Simulation summary

LiVO3 [P21] | r²SCAN | r2SCAN-calculated ε_inf: 3.10
BiAlxLu1−xO3 (x = 0.25)/BaHfxTi1−xO3 (x = 0.25) heterojunction on KTaO3(001) | a dielectric-dependent hybrid with spin–orbit coupling | valence band offset E_v(BiAl0.25Lu0.75O3) − E_v(BaHf0.25Ti0.75O3): 1.119 eV | calculated bandgap of BiAl0.25Lu0.75O3: 3.492 eV | calculated bandgap of BaHf0.25Ti0.75O3: 3.464 eV
CuIrS2 [R-3m, #166] | r²SCAN (remark: has imaginary modes) | softest phonon mode frequency (negative if unstable): -17 cm-1 | phonon cut-off frequency ν_max: 469 cm-1
AgZr4InC2 [P-6m2, #187] | HSE | cell volume per atom: 17.8 Å3/atom
MnFeAl2 [Pmmm, #47] | r²SCAN | principal EFG component V_zz at the Al site: -0.57 ×10²¹ V/m² | Al-site field-gradient asymmetry parameter: 0.02 | modulus of the aluminum nuclear quadrupole coupling e²Qq/h: 2.01 MHz | highest-frequency Al NQR line: 0.604 MHz
(20-21) titanium aluminum carbide 312 surface [P6_3/mmc, #194] | r²SCAN | surface energy σ: 2.26 J/m^2
Sc4PdAg2Ga [R-3m, #166] | r²SCAN | shear modulus: 36.1 GPa | elastic modulus: 96.1 GPa | lateral contraction ratio ν: 0.33 | volumetric mass density: 6.21 g cm⁻³ | inverse volume compressibility: 95.8 GPa | universal elastic anisotropy index: 0.85
Cu5Au6Al [P2/m, #10] | r²SCAN | principal EFG component V_zz at the Al site: 0.37 ×10²¹ V/m² | Al-site field-gradient asymmetry parameter: 0.65 | modulus of the aluminum nuclear quadrupole coupling e²Qq/h: 1.30 MHz | highest-frequency Al NQR line: 0.364 MHz
TmAgSi [P-62m, #189], n-type carriers | r²SCAN with spin–orbit coupling (remark: The undoped crystal's own electrons and holes change the coefficient by 10 μV/K or more up to 10²⁰ per cm³ at 300 K, up to 10²¹ at 600 K and up to 10²¹ at 900 K, and the second set's often at heavier doping and lower temperature too. Those values hang on the overlap, and on giving electrons and holes the same relaxation time. r2SCAN can close a real gap. In the DFT code and without spin-orbit coupling, HSE06 gives these bands no gap) | thermopower at 300 K for a doping level of 1e+18 cm⁻³: -15 uV/K | thermopower at 300 K for a doping level of 1e+19 cm⁻³: -15 uV/K | thermopower at 300 K for a doping level of 1e+20 cm⁻³: -17 uV/K | thermopower at 300 K for a doping level of 1e+21 cm⁻³: -11 uV/K
Ag3NbTe2S2 [Cmm2, #35] | r²SCAN+rVV10 | mean phonon frequency ⟨ω⟩ for Ag atoms: 91 cm-1 | mean phonon frequency ⟨ω⟩ for Nb atoms: 207 cm-1 | mean phonon frequency ⟨ω⟩ for Te atoms: 114 cm-1 | mean phonon frequency ⟨ω⟩ for S atoms: 262 cm-1
CoRhAg14 [Cmmm] | HSE (remark: doubtful: it includes the strain energy of another functional's geometry) | E_form: 0.09 eV/atom
RbNiScF6 [Imma, #74] | r²SCAN+U shifted to the HSE06 gap | n(0): 1.45 | electronic contribution to the dielectric constant: 2.10 | real refractive index (589 nm): 1.46 | Δn (long-wavelength limit): 0.025 | birefringence Δn at 589 nm: 0.027 | Abbe coefficient: 74
ZrCo2Si2 [I4/mmm, #139] | r²SCAN | average interband ε₂ between 800 and 2500 nm: 27
Rb2HgTeO4 [I-4] | r²SCAN+rVV10 | rubidium 4p occupation number per atom: 6.0 | rubidium 4p band centre (filled states only, valence band top at zero): -9.52 eV | mercury 5d occupation number per atom: 10 | mercury 5d band centre (filled states only, valence band top at zero): -4.29 eV | tellurium 5s occupation number per atom: 0.7 | tellurium 5s band centre (filled states only, valence band top at zero): -8.41 eV
TaRu contact on InAlAs2(001) | r²SCAN | interfacial energy: 0.60 J/m^2
Ti2TaSn [P4_2/mmc, #131] | HSE (remark: doubtful: it includes the strain energy of another functional's geometry) | E_form: -0.19 eV/atom